DFT results

T2-MgAl2C2, uniaxial strain ∥ [11-20]: -2% / DFT-PBEsol / average Poisson strain: 0.546 %
GaS [R3m], +3.6% uniaxial strain along [0001] / PBE+D3(BJ) / average Poisson strain: -0.195 %
TaNi2 [I4/mmm], -1% uniaxial strain along [110] / DFT-PBEsol / average Poisson strain: 0.240 %
TiSiC2 [P3m1], uniaxial strain ∥ [1-100]: +2% / DFT-r2SCAN / average Poisson strain: -0.623 %